Simulation summary

When Cr3KS2Se3 (space group C2/m, no. 12) is calculated with DFT-PBE, the conventional cell volume (36 atoms) is 757.1 Å³. We ran MACE-MPA-0 (machine-learned potential) on Ba3Ni2O6 (space group I4/mmm, no. 139) and found that its unit-cell volume (22 atoms) is 350.7 Å³. When CdPb3S4 (space group P-43m, no. 215) is calculated with DFT-PBEsol, the volume of the unit cell is 257.5 Å³ and the number of atoms in the cell is 8. We ran DFT-PBE on antifluorite Li2Se and found that its unit-cell volume (12 atoms) is 216.9 Å³ and its volume per atom is 18.07 Å³. We ran MACE-MPA-0 (machine-learned potential) on CsInS2 (space group R-3m, no. 166) and found that its unit cell volume (hexagonal axes) is 332.6 Å³ and its number of formula units Z is 3. We ran DFT-PBEsol on Ag8CaGe6Sc2Sr3 (space group Fmm2, no. 42) and found that its cell volume V is 1709 Å³ and its number of formula units Z is 4. When Ta2RuFe3 (space group P63/mmc) is calculated with MACE-MPA-0 (machine-learned potential), the cell volume V is 165.5 Å³, the number of formula units Z is 2 and the volume per atom is 13.79 Å³. We ran DFT-r2SCAN on In2GaC (space group P21/c) and found that its cell volume is 691.2 Å³, its number of formula units Z is 8 and its volume per atom is 21.60 Å³. When Ba2O6TiZr (space group P4/mmm, no. 123) is calculated with rigid-ion Morse (force field), the unit cell volume is 138.5 Å³ and the number of formula units Z is 1. We ran DFT-r2SCAN on Br5ClLiRbSn (space group P1, no. 1) and found that its volume of the unit cell is 310.1 Å³ and its number of atoms in the cell is 9. We ran DFT-r2SCAN on Cu3Ge4As7 (space group C2) and found that its volume of the conventional unit cell is 602.6 Å³ and its number of atoms in the cell is 28. When Ni2SbY5 (space group I4/mcm, no. 140) is calculated with DFT-r2SCAN, the unit cell volume is 782.1 Å³ and the number of atoms in the cell is 32. We ran DFT-PBEsol on AlN4ScY2 (space group P-42m, no. 111) and found that its cell volume (8 atoms) is 118.9 Å³. When Nb2O11W2 (space group R-3m, no. 166) is calculated with MACE-MPA-0+D3(BJ) (machine-learned potential), the volume of the unit cell (hexagonal axes, 45 atoms) is 738.8 Å³. We ran DFT-PBEsol on ordered Ge0.25Si0.75 (space group Imm2, no. 44) and found that its cell volume (16 atoms) is 330.1 Å³. We ran DFT-HSE06 on Ir2PtPd (space group P4/mmm) and found that its unit-cell volume is 57.72 Å³, its number of atoms in the cell is 4 and its volume per atom is 14.43 Å³. When Ga3InSb4 (space group P-43m, no. 215) is calculated with DFT-PBE, the volume of the conventional unit cell is 253.0 Å³ and the number of formula units Z is 1. When Cr2Ni5Rh (space group I4/mmm, no. 139) is calculated with DFT-PBEsol, the unit-cell volume is 178.3 Å³ and the number of formula units Z is 2. We ran DFT-r2SCAN on Fe6Hf5Sc (space group Immm, no. 71) and found that its cell volume (Z = 2) is 363.4 Å³. We ran DFT-PBEsol on L12 Al3Lu and found that its volume of the conventional unit cell (4 atoms) is 71.29 Å³. We ran r²SCAN+U on CsPuNbO6 (space group Imma) and found that its cell volume is 617.4 Å³, its number of formula units Z is 4 and its volume per atom is 17.15 Å³. When spinel CdIn2Se4 (space group Fd-3m, no. 227) is calculated with DFT-r2SCAN, the unit-cell volume is 1497 Å³ and the number of atoms in the cell is 56. When SnC (space group P63/mmc) is calculated with PET-OMAD-S+D3(BJ) (machine-learned potential), the unit cell volume (4 atoms) is 83.16 Å³ and the volume per atom is 20.79 Å³. We ran DFT-PBEsol on AuMg4Rh (space group P2/m, no. 10) and found that its unit cell volume is 105.4 Å³, its number of formula units Z is 1 and its volume per atom is 17.57 Å³. When SrRu2H6 (space group Pnma) is calculated with DFT-HSE06, the unit cell volume is 315.0 Å³, the number of formula units Z is 4 and the volume per atom is 8.750 Å³. We ran DFT-PBEsol on zinc-blende GaP (space group F-43m) and found that its cell volume V (Z = 4) is 160.8 Å³ and its volume per atom is 20.10 Å³. We ran DFT-r2SCAN on Al2InN4Sc (space group C2/m, no. 12) and found that its volume of the conventional unit cell is 161.8 Å³ and its number of formula units Z is 2. When O4Sc2Zn (space group Fd-3m, no. 227) is calculated with DFT-r2SCAN, the unit cell volume is 664.6 Å³ and the number of atoms in the cell is 56. When F6GeHg2 (space group C2/m, no. 12) is calculated with PBE0, the volume of the unit cell (18 atoms) is 320.0 Å³. We ran SevenNet-l3i5 (machine-learned potential) on Cr6Ge5P (space group R32, no. 155) (remark: doubtful: it relaxed to a cell whose proportions differ from the given one's by over 8%) and found that its cell volume V (hexagonal axes, 36 atoms) is 501.8 Å³. When NiSi2YZn (space group I-4m2, no. 119) is calculated with DFT-r2SCAN, the unit cell volume is 156.5 Å³ and the number of atoms in the cell is 10. We ran DFT-r2SCAN on ClO3RbU (space group P21/m, no. 11) and found that its cell volume (12 atoms) is 254.9 Å³.